First-principles data

antiperovskite SnCa3O, native calcium interstitial (Ca_{i}) by HSE06 hybrid DFT (remark: further charges may be stable) => E(+/2+) - E_VBM 0.36 eV, E_CBM - E(+/2+) 0.01 eV, E(0/+) - E_VBM 0.37 eV, E_CBM - E(0/+) 0.00 eV
wurtzite-derived Mg2PN3, nitrogen vacancy defect (Vac_{N}), at (0.14, 0.2, 0.55) on the 8b Wyckoff position by DD-RSH-CAM (remark: further charges may be stable) => E(2+/3+) - E_VBM 0.58 eV, E_CBM - E(2+/3+) 5.44 eV, E(+/2+) - E_VBM 0.86 eV, E_CBM - E(+/2+) 5.15 eV, E(0/+) - E_VBM 3.95 eV, E_CBM - E(0/+) 2.07 eV
monoclinic HfO2 [P21/c], interstitial Al by r2SCAN with HSE06 band edges (remark: further charges may be stable) => E(+/3+) - E_VBM 4.36 eV, E_CBM - E(+/3+) 1.33 eV
cristobalite-type boron arsenate, arsenic vacancy defect (Vac_{As}) by r2SCAN with HSE06 band edges (remark: further charges may be stable) => E(3-/-) - E_VBM 4.53 eV, E_CBM - E(3-/-) 2.33 eV
Bi3LaTe6 [P21/m, monoclinic], hydrogen interstitial defect (H_{i}) by DD-RSH-CAM => E(-/+) - E_VBM 0.72 eV, E_CBM - E(-/+) 0.35 eV
La2O4 [C2/m, monoclinic], oxygen vacancy defect (Vac_{O}), on the 4i (0.15, 0, 0.86) site by HSE06 hybrid DFT => E(2-/0) - E_VBM 2.33 eV, E_CBM - E(2-/0) 2.95 eV
CdAsP [I212121, orthorhombic], selenium on the phosphorus site (Se_{P}) by r2SCAN with HSE06 band edges => E(0/+) - E_VBM 1.13 eV, E_CBM - E(0/+) 0.02 eV
Cd2K3SbO6 [C2/m, monoclinic], potassium vacancy defect (Vac_{K}), on the 4g position, fractional coordinates 0, 0.32, 0 by r2SCAN with HSE06 band edges (remark: further charges may be stable) => E(-/0) - E_VBM 0.86 eV, E_CBM - E(-/0) 2.47 eV